Calculated properties

## Mn2GeO4 in Pbam
r2SCAN+U results
ratio of bulk to shear moduli (K/G): 2.49
longitudinal speed of sound: 7.04 km s⁻¹
speed of sound (transverse waves): 3.60 km s⁻¹
mean sound speed: 4.03 km s⁻¹
θ_Debye: 552 K
minimum lattice thermal conductivity: 1.7 W m-1 K-1
measured: Mn2GeO4 (phase not stated): longitudinal speed of sound 7.2 km/s (polycrystal, complex structure, not olivine, bulk density 5.03 g/cm3), transverse speed of sound 3.68 km/s (polycrystal, complex structure, not olivine, bulk density 5.03 g/cm3)

## ordered Hf2.5Zr0.5N2 in C2/m
r2SCAN meta-GGA results
remark: metallic, and in good metals electrons carry most of the heat
ratio of bulk to shear moduli (K/G): 1.94
longitudinal speed of sound: 5.38 km s⁻¹
speed of sound (transverse waves): 2.97 km s⁻¹
mean sound speed: 3.31 km s⁻¹
θ_Debye: 409 K
minimum lattice thermal conductivity: 1.1 W m-1 K-1

## TaCrGe in P-62m
r2SCAN meta-GGA results
remark: metallic, and in good metals electrons carry most of the heat
ratio of bulk to shear moduli (K/G): 1.71
longitudinal speed of sound: 5.00 km s⁻¹
speed of sound (transverse waves): 2.86 km s⁻¹
mean sound speed: 3.18 km s⁻¹
θ_Debye: 382 K
minimum lattice thermal conductivity: 0.97 W m-1 K-1

## SnVO4 in I41md
r2SCAN+U results
ratio of bulk to shear moduli (K/G): 2.12
longitudinal speed of sound: 7.75 km s⁻¹
speed of sound (transverse waves): 4.17 km s⁻¹
mean sound speed: 4.66 km s⁻¹
θ_Debye: 624 K
minimum lattice thermal conductivity: 1.8 W m-1 K-1

## VCr2Si6 in C222
r2SCAN meta-GGA results
remark: metallic, and in good metals electrons carry most of the heat
ratio of bulk to shear moduli (K/G): 1.19
longitudinal speed of sound: 9.28 km s⁻¹
speed of sound (transverse waves): 5.84 km s⁻¹
mean sound speed: 6.43 km s⁻¹
θ_Debye: 839 K
minimum lattice thermal conductivity: 2.2 W m-1 K-1

## C9H14O5 in P21
r2SCAN+rVV10 results
ratio of bulk to shear moduli (K/G): 2.07
longitudinal speed of sound: 3.66 km s⁻¹
speed of sound (transverse waves): 1.99 km s⁻¹
mean sound speed: 2.22 km s⁻¹
θ_Debye: 326 K
minimum lattice thermal conductivity: 1.0 W m-1 K-1

## CrTi6S12 in C2/m
r2SCAN meta-GGA results
remark: metallic, and in good metals electrons carry most of the heat
ratio of bulk to shear moduli (K/G): 1.27
longitudinal speed of sound: 5.64 km s⁻¹
speed of sound (transverse waves): 3.50 km s⁻¹
mean sound speed: 3.86 km s⁻¹
θ_Debye: 434 K
minimum lattice thermal conductivity: 1.0 W m-1 K-1

## Mg2WMoO6 in P1
r2SCAN+U results
ratio of bulk to shear moduli (K/G): 2.17
longitudinal speed of sound: 6.82 km s⁻¹
speed of sound (transverse waves): 3.64 km s⁻¹
mean sound speed: 4.07 km s⁻¹
θ_Debye: 545 K
minimum lattice thermal conductivity: 1.6 W m-1 K-1

## TlB3O5 in C2/c
r2SCAN meta-GGA results
ratio of bulk to shear moduli (K/G): 1.53
longitudinal speed of sound: 4.90 km s⁻¹
speed of sound (transverse waves): 2.89 km s⁻¹
mean sound speed: 3.21 km s⁻¹
θ_Debye: 431 K
minimum lattice thermal conductivity: 1.2 W m-1 K-1

## C10H9NO4 in P-1
r2SCAN+rVV10 results
ratio of bulk to shear moduli (K/G): 2.51
longitudinal speed of sound: 3.98 km s⁻¹
speed of sound (transverse waves): 2.03 km s⁻¹
mean sound speed: 2.27 km s⁻¹
θ_Debye: 324 K
minimum lattice thermal conductivity: 1.0 W m-1 K-1

## C8H11N4NaO8 in P-1
r2SCAN+rVV10 results
ratio of bulk to shear moduli (K/G): 2.77
longitudinal speed of sound: 4.46 km s⁻¹
speed of sound (transverse waves): 2.20 km s⁻¹
mean sound speed: 2.47 km s⁻¹
θ_Debye: 354 K
minimum lattice thermal conductivity: 1.1 W m-1 K-1

## Rh4PtZn5 in P4/mmm
r2SCAN meta-GGA results
remark: metallic, and in good metals electrons carry most of the heat
ratio of bulk to shear moduli (K/G): 2.41
longitudinal speed of sound: 5.16 km s⁻¹
speed of sound (transverse waves): 2.66 km s⁻¹
mean sound speed: 2.98 km s⁻¹
θ_Debye: 373 K
minimum lattice thermal conductivity: 1.0 W m-1 K-1

## Sc2MgPt9 in P4/mmm
r2SCAN meta-GGA results
remark: metallic, and in good metals electrons carry most of the heat
ratio of bulk to shear moduli (K/G): 2.30
longitudinal speed of sound: 4.51 km s⁻¹
speed of sound (transverse waves): 2.36 km s⁻¹
mean sound speed: 2.64 km s⁻¹
θ_Debye: 315 K
minimum lattice thermal conductivity: 0.82 W m-1 K-1

## Zn2P2Se6 in R-3
r2SCAN+rVV10 results
ratio of bulk to shear moduli (K/G): 1.78
longitudinal speed of sound: 3.41 km s⁻¹
speed of sound (transverse waves): 1.93 km s⁻¹
mean sound speed: 2.15 km s⁻¹
θ_Debye: 226 K
minimum lattice thermal conductivity: 0.50 W m-1 K-1

## ordered CaPt2Ge0.5Si1.5 in P-4m2
r2SCAN meta-GGA results
remark: metallic, and in good metals electrons carry most of the heat
ratio of bulk to shear moduli (K/G): 4.53
longitudinal speed of sound: 4.28 km s⁻¹
speed of sound (transverse waves): 1.77 km s⁻¹
mean sound speed: 2.00 km s⁻¹
θ_Debye: 229 K
minimum lattice thermal conductivity: 0.64 W m-1 K-1

## WFeIr2 in I4/mmm
r2SCAN meta-GGA results
remark: metallic, and in good metals electrons carry most of the heat
ratio of bulk to shear moduli (K/G): 1.97
longitudinal speed of sound: 5.30 km s⁻¹
speed of sound (transverse waves): 2.92 km s⁻¹
mean sound speed: 3.25 km s⁻¹
θ_Debye: 401 K
minimum lattice thermal conductivity: 1.1 W m-1 K-1